Simulation summary

Sn$_{2}$TeBr$_{2}$ (R$\bar{3}$m, #166) | r²SCAN+rVV10 | volume of the unit cell (hexagonal axes, Z = 3): 495.9 Å³